- ReHfSi [P-62m, No. 189]: r2SCAN energy above hull 0.0 meV/atom, cohesive energy 7.03 eV/atom, states at Fermi level 0.22 per eV per atom, unenhanced Sommerfeld coefficient 1.56 mJ/(mol K²), density 13.89 g/cm³, formation energy with spin-orbit coupling -0.827 eV/atom
- Ti2HfB4 [Immm, No. 71]: r2SCAN energy above hull 4 meV/atom, cohesive energy 6.75 eV/atom, states at Fermi level 0.28 per eV per atom, unenhanced Sommerfeld coefficient 4.55 mJ/(mol K²), density 7.30 g/cm³, formation energy with spin-orbit coupling -0.964 eV/atom
- CuPt5W4 [P4/mmm, No. 123]: r2SCAN energy above hull 59 meV/atom, cohesive energy 6.62 eV/atom, states at Fermi level 0.57 per eV per atom, unenhanced Sommerfeld coefficient 13.4 mJ/(mol K²), density 19.76 g/cm³, formation energy with spin-orbit coupling -0.190 eV/atom
- CrRh6Al5 [Immm]: r2SCAN energy above hull 0.0 meV/atom, cohesive energy 5.51 eV/atom, states at Fermi level 0.33 per eV per atom, unenhanced Sommerfeld coefficient 9.4 mJ/(mol K²), density 8.35 g/cm³
- Ga2Rh3V [P4/mmm, No. 123]: r2SCAN energy above hull 27 meV/atom, cohesive energy 5.08 eV/atom, states at Fermi level 0.36 per eV per atom, unenhanced Sommerfeld coefficient 5.04 mJ/(mol K²), density 10.18 g/cm³
- Zn2Ir2Ti3 [Cmmm, No. 65]: r2SCAN energy above hull 96 meV/atom, cohesive energy 5.04 eV/atom, states at Fermi level 0.66 per eV per atom, unenhanced Sommerfeld coefficient 10.85 mJ/(mol K²), density 10.51 g/cm³, formation energy with spin-orbit coupling -0.574 eV/atom
- Y2Au3Zn4Ga [P-4m2]: r2SCAN energy above hull 53 meV/atom, cohesive energy 3.28 eV/atom, states at Fermi level 0.44 per eV per atom, unenhanced Sommerfeld coefficient 10.3 mJ/(mol K²), density 9.65 g/cm³, formation energy with spin-orbit coupling -0.575 eV/atom
- InAuAgPd [F-43m, No. 216]: r2SCAN energy above hull 41 meV/atom, cohesive energy 3.48 eV/atom, states at Fermi level 0.31 per eV per atom, unenhanced Sommerfeld coefficient 2.88 mJ/(mol K²), density 12.52 g/cm³, formation energy with spin-orbit coupling -0.285 eV/atom
- Au2Ni3Ba [P6/mmm, No. 191]: r2SCAN energy above hull 288 meV/atom, cohesive energy 3.93 eV/atom, states at Fermi level 0.70 per eV per atom, unenhanced Sommerfeld coefficient 9.90 mJ/(mol K²), density 10.89 g/cm³, formation energy with spin-orbit coupling -0.134 eV/atom
- Sc6Co2Te [Immm]: r2SCAN energy above hull 86 meV/atom, cohesive energy 4.35 eV/atom, states at Fermi level 0.68 per eV per atom, unenhanced Sommerfeld coefficient 14.40 mJ/(mol K²), density 4.63 g/cm³, formation energy with spin-orbit coupling -0.356 eV/atom
- Al2Pd3Sc [P4/mmm, No. 123]: r2SCAN energy above hull 50 meV/atom, cohesive energy 4.82 eV/atom, states at Fermi level 0.42 per eV per atom, unenhanced Sommerfeld coefficient 5.94 mJ/(mol K²), density 7.54 g/cm³
- SnPd2Ca2 [Immm, No. 71]: r2SCAN energy above hull 6 meV/atom, cohesive energy 3.94 eV/atom, states at Fermi level 0.46 per eV per atom, unenhanced Sommerfeld coefficient 5.35 mJ/(mol K²), density 5.98 g/cm³, formation energy with spin-orbit coupling -0.807 eV/atom
- Ru10Mo3Sc3B4 [Amm2, No. 38]: r2SCAN energy above hull 0.0 meV/atom, cohesive energy 6.32 eV/atom, states at Fermi level 0.30 per eV per atom, unenhanced Sommerfeld coefficient 14.2 mJ/(mol K²), density 9.30 g/cm³
- PdRh5Sc6 [Immm, No. 71]: r2SCAN energy above hull 10 meV/atom, cohesive energy 5.66 eV/atom, states at Fermi level 0.48 per eV per atom, unenhanced Sommerfeld coefficient 13.6 mJ/(mol K²), density 7.36 g/cm³
- Zn7PdBa2 [P-4m2, No. 115]: r2SCAN energy above hull 74 meV/atom, cohesive energy 2.12 eV/atom, states at Fermi level 0.59 per eV per atom, unenhanced Sommerfeld coefficient 13.9 mJ/(mol K²), density 6.43 g/cm³
- Ir2CeSi2 [P4/nmm, No. 129]: r2SCAN energy above hull 0.0 meV/atom, cohesive energy 6.64 eV/atom, states at Fermi level 0.62 per eV per atom, unenhanced Sommerfeld coefficient 7.30 mJ/(mol K²), density 11.32 g/cm³, formation energy with spin-orbit coupling -1.122 eV/atom [lab value: Ir2CeSi2 (phase not stated): Sommerfeld coefficient = 60 mJ/(mol K²)]